Na3Zn4InF12 (Pm, no. 6) by derived from HSE06, and from the study of self-trapping (r²SCAN+rVV10, with the carrier's self-interaction removed), with any spin-orbit correction -> theoretical bandgap with any SOC correction, minus the depth of the hole polaron level 1.08 eV
InAlBr4 (Pnna, no. 52) by derived from HSE06, and from the study of self-trapping (r²SCAN, with the carrier's self-interaction removed), with any spin-orbit correction -> theoretical bandgap with any SOC correction, minus the depth of the hole polaron level 2.37 eV